First-principles data

We ran LDA on CrC (Fm-3m) (remark: doubtful) and found that its unit-cell volume is 63.97 Å³ and its number of formula units Z is 4. When CaI2 (P-62m) is calculated with LDA, the unit-cell volume is 286.2 Å³ and the number of formula units Z is 3.